Simulation summary

## Na3IrCl6 (sodium iridium chloride) (space group P-31c, #163)
DFT (r2SCAN) results
unit cell volume: 482.0 Å³
number of formula units Z: 2

## Sc4Ir2Tl intermetallic (space group R-3m, #166)
N12 results
unit cell volume (hexagonal axes): 411.1 Å³
number of atoms in the cell: 21
volume per atom: 19.58 Å³

## BaIr2Sn2 intermetallic (space group P4/nmm, #129)
DFT (r2SCAN) results
unit cell volume (Z = 2): 232.7 Å³

## Ca6RuTe2 (calcium ruthenium telluride) (space group P-62m, #189)
r²SCAN+rVV10 results
unit cell volume: 264.9 Å³
number of atoms in the cell: 9

## Ba7TiN6 (barium titanium nitride) (space group Pbcn, #60)
r²SCAN+rVV10 results
unit cell volume: 1230 Å³
number of atoms in the cell: 56

## Nb2W5 (space group R-3m)
OFR2 results
unit cell volume (hexagonal axes, 21 atoms): 339.9 Å³

## CsTlTe3 (cesium thallium telluride) (space group Pmmn, #59)
r²SCAN+rVV10 results
unit cell volume (Z = 2): 381.1 Å³

## ZrAgIn2 (space group P4/mmm)
DFT (r2SCAN) results
unit cell volume: 83.06 Å³
number of formula units Z: 1
volume per atom: 20.77 Å³

## AgAl intermetallic (space group P-6m2, #187)
DFT-PBEsol results
unit cell volume (2 atoms): 32.39 Å³

## AgCu2Bi4 intermetallic (space group R-3m, #166)
MACE-MPA-0 (machine-learned potential) results
unit cell volume (hexagonal axes): 526.6 Å³
number of formula units Z: 3
volume per atom: 25.08 Å³

## Cd5SeTe4 (space group R3m, #160)
DFT-PBE results
unit cell volume (hexagonal axes): 1047 Å³
number of formula units Z: 3

## H2Cl2O5 (space group P1)
DFT (r2SCAN) results
unit cell volume: 131.8 Å³
number of formula units Z: 1
volume per atom: 14.64 Å³

## LaAl6 intermetallic (space group Pm-3m, #221)
DFT-PBEsol results
unit cell volume (7 atoms): 218.7 Å³
volume per atom: 31.24 Å³

## WIr intermetallic (space group Cmmm, #65)
PET-MAD-S 1.6 (machine-learned potential) results
unit cell volume (Z = 4): 120.6 Å³

## CsSnF3 (cesium tin fluoride) (space group Cmcm, #63)
r²SCAN+rVV10 results
unit cell volume (Z = 4): 455.4 Å³

## BaNi3(P2O7)2 (space group P2_1/c, #14)
r²SCAN+U results
unit cell volume (44 atoms): 518.3 Å³